DFT results

| crystal | space group | system | theory | remark | result |
|---|---|---|---|---|---|
| cristobalite-type boron arsenate | - | Be_B | r2SCAN with HSE06 band edges | further charges may be stable | photoluminescence linewidth at 300 K for recombination of a conduction-band electron with the defect in charge state 0 0.81 eV |
| wurtz-stannite CCdTS | - | Dy_Cd, at the chemical potential limit most favorable to the defect | r2SCAN with HSE06 band edges | - | charge-state +1 formation energy (E_F at the VB maximum) 0.36 eV; charge-state 0 formation energy (E_F at the VB maximum) 1.48 eV; charge-state -1 formation energy (E_F at the VB maximum) 2.66 eV |
| ordered Na0.5Li0.5CuO2 | Cm | - | r2SCAN | - | average atomic basin volume of sodium from Bader analysis 7.7 Å^3; average atomic basin volume of lithium from Bader analysis 3.1 Å^3; average atomic basin volume of copper from Bader analysis 10.4 Å^3; average atomic basin volume of oxygen from Bader analysis 14.5 Å^3 |
| Y2Ru3Si | P63/mmc | - | r2SCAN | - | enthalpy of formation -0.52 eV/atom |
| Rh2CrSn(112) | I4/mmm | top layer Rh2CrSn, then Rh2CrSn | r2SCAN | - | isotropic surface stress f (tensile positive) 2.3 N/m |
| TaHfInC | P-3m1 | - | SCAN | - | calculated band gap 0.00 eV |
| AgGa2As | P3 | - | r2SCAN+rVV10 | - | mean atomic volume 19.9 Å³/atom |
| PbZrO3 | Amm2 | (010) surface, ending in O over PbZrO, from the bulk band edges | r2SCAN | - | VBM depth below vacuum 4.35 eV |
| P63/mmc Pt2B(0001) on Pn-3m Cu2O(111) | - | - | r2SCAN+rVV10 | this method failed a lab check: work of separation | ideal work of separation 2.79 J/m² |
| CaCoC | P21/c | - | r2SCAN | - | imaginary dielectric function ε_2 (interband only) at 3 eV 7.6; imaginary dielectric function ε_2 (interband only) at 5 eV 5.3 |
| Cu12Ga3Ge | P4/mmm | - | r2SCAN | - | average atomic basin volume of copper from Bader analysis 11.8 Å^3; average atomic basin volume of gallium from Bader analysis 12.8 Å^3; average atomic basin volume of germanium from Bader analysis 14.7 Å^3 |
| Cu2(AsO4)Cl | P21/m | - | r2SCAN | - | incompressibility 71 GPa |
| Sb(0001) [R-3m]/GeO2(100) [P42/mnm] | - | - | r2SCAN+rVV10 | this method failed a lab check: work of separation | ideal work of separation 0.307 J/m² |
| CaAgGaF6 | P-31c | - | r2SCAN | - | main component V_zz of the EFG tensor at Ga 1.47 ×10²¹ V/m²; asymmetry parameter η of the Ga EFG tensor 0.00; Ga quadrupolar coupling constant C_Q (absolute value) 6.06 MHz; highest nuclear quadrupole resonance frequency of gallium 3.03 MHz; main component V_zz of the EFG tensor at F 8.43 ×10²¹ V/m²; asymmetry parameter η of the F EFG tensor 0.42 |
| PbFeO4 | P2/c | - | r2SCAN+U | - | O 2p electron count per atom (filled states) 4.9; mean energy of the filled oxygen 2p states measured from the valence band edge -2.58 eV |
| Sr2PtZrO6 | Fm-3m | - | r2SCAN | - | calculated band gap 2.25 eV |
| Cs2LiCl3 | C2/c | - | r2SCAN+rVV10 | - | average atomic basin volume of cesium from Bader analysis 38.5 Å^3; average atomic basin volume of lithium from Bader analysis 3.6 Å^3; average atomic basin volume of chlorine from Bader analysis 37.4 Å^3 |
| Ni6PdO8 | Fm-3m | - | r2SCAN+U shifted to the HSE06 gap | - | photon energy at which the direct absorption coefficient reaches 10 μm⁻¹ 3.93 eV; direct absorption coefficient at 589 nm 0.00 per μm; limiting efficiency of a 0.5-micrometre-thick solar cell based on the direct absorption spectrum 0.5 % |
| KAsS2 | P-3m1 | - | PBEsol | - | minimum optical phonon frequency ω_min at the Γ point (imaginary modes negative) 46.02 cm-1; mean clamped-ion dielectric constant 10.15; strong-absorption onset (α = 10 μm⁻¹) 1.894 eV; reflectivity at 589 nm 40.92 %; real part of the complex refractive index at 589 nm 4.474; extinction coefficient κ (λ = 589 nm) 0.574 |
| K2PoCl8 | C2/m | - | r2SCAN+rVV10 | - | main component V_zz of the EFG tensor at K 1.19 ×10²¹ V/m²; asymmetry parameter η of the K EFG tensor 0.64; K quadrupolar coupling constant C_Q (absolute value) 1.74 MHz; highest nuclear quadrupole resonance frequency of potassium 0.927 MHz; main component V_zz of the EFG tensor at Po -2.38 ×10²¹ V/m²; asymmetry parameter η of the Po EFG tensor 0.13 |
| ZnNi | R-3m | - | PBEsol+DMFT | - | max. long-lived d moment (PM state) 0.130 μ_B; largest instantaneous d-shell magnetic moment 0.944 μ_B; quasi-particle mass in units of the bare band mass 1.493 |
| Mn2Pt5Ge | Cmmm | - | r2SCAN | - | shear modulus μ 73 GPa; Young modulus 197 GPa |
| LaMnInSe3 | P21/m | - | r2SCAN+rVV10 | - | largest sphere-integrated spin magnetic moment 4.14 μ_B |
| orthorhombic α-copper thiocyanate | - | - | r2SCAN-L | - | enthalpy of formation 0.14 eV/atom |